DFT results

- B₄BaPt₄ [I4/m, no. 87]: r2SCAN meta-GGA energy above hull 77 meV/atom, cohesive energy 5.96 eV/atom, states at Fermi level 0.19 per eV per atom, unenhanced Sommerfeld coefficient 3.96 mJ/(mol K²), density 12.5 g/cm³, formation energy with spin-orbit coupling -0.444 eV/atom
- FN₂Ti₂ [I4/mmm, no. 139]: r2SCAN meta-GGA energy above hull 0.0 meV/atom, cohesive energy 6.29 eV/atom, states at Fermi level 0.39 per eV per atom, unenhanced Sommerfeld coefficient 4.55 mJ/(mol K²), density 4.51 g/cm³
- Hf₂MoSe₈Zr [C2/m, no. 12]: PBEsol+DMFT electronic heat capacity coefficient γ 27.73 mJ/(mol K²)
- CuO₄SnZn [Imma, no. 74]: r2SCAN meta-GGA vibrational entropy (50 K) 7.7 J/(mol K), vibrational entropy (100 K) 32.9 J/(mol K), vibrational entropy (200 K) 88.9 J/(mol K), vibrational entropy (298 K) 137.9 J/(mol K), vibrational entropy (600 K) 244.3 J/(mol K), vibrational entropy (1000 K) 329.7 J/(mol K)